DFT results

Sc₈FeRuCo₂ (No. 18), 2 + 2 superlattice / OFR2 / density of states within about 0.4 eV of the Fermi level 1.039 states/eV per atom
Mg₆NbV₂Pb₃ (No. 12) / HSE / density of states within about 0.4 eV of the Fermi level 0.224 states/eV per atom / spin polarisation near the Fermi level -24.45 % / largest spin moment on one atom 2.825 μB
Mg₂Pd₉In (No. 123), neutral indium-on-palladium antisite (site 4 of 4), 24-atom cell / r²SCAN / density of states within about 0.4 eV of the Fermi level 0.644 states/eV per atom
SrPd₂As₂ (No. 69) / GGA-PBEsol / density of states within about 0.4 eV of the Fermi level 0.421 states/eV per atom / shear modulus (Hill average) 37.05 GPa / Young's modulus (Hill average) 98.03 GPa / Poisson's ratio (Hill average) 0.323 / longitudinal speed of sound in a polycrystal 4.290 km/s / transverse speed of sound in a polycrystal 2.194 km/s
FeRuCu2O8 (I-4) / GGA-PBEsol / density of states within about 0.4 eV of the Fermi level 0.447 states/eV per atom / spin polarisation near the Fermi level 20.45 % / largest spin moment on one atom 0.750 μB
CuAl2-type AgIn₂, palladium substitutional on indium, 1 in 16 / HSE / density of states within about 0.4 eV of the Fermi level 0.343 states/eV per atom
Pd (Fm-3m) / GGA-PBEsol / density of states within about 0.4 eV of the Fermi level 1.750 states/eV per atom
Hf3CSb (Cmcm), B substituting for C, 1 in 6 / GGA-PBEsol / density of states within about 0.4 eV of the Fermi level 0.426 states/eV per atom